DFT results

When Sr₂ReO₃N (space group Cmcm, #63) is calculated with r²SCAN, the atomic volume is 14 Å³/atom. When La₂Pd₅Ga₃ (space group Ibam, #72) is calculated with r²SCAN, the atomic volume is 19 Å³/atom. We ran r²SCAN on ordered Si₀.₁₂₅Ge₀.₈₇₅ (space group P-4m2, #115) and found that its atomic volume is 22 Å³/atom. When Fe₃Ir (space group Immm, #71) is calculated with GGA-PBEsol, the atomic volume is 12 Å³/atom. When MoPt (space group P-6m2, #187) is calculated with optB88-vdW, the atomic volume is 16 Å³/atom. When ZnInN (space group P4/nmm, #129) is calculated with rev-vdW-DF2, the atomic volume is 16 Å³/atom. When SiIBr₂ (space group C2/m, #12) is calculated with MACE-MPA-0+D3(BJ) (machine-learned potential), the atomic volume is 37 Å³/atom. We ran r2SCAN+U on NiFe₂Ti₃(PO₄)₆ (space group P1, #1) and found that its atomic volume is 12 Å³/atom.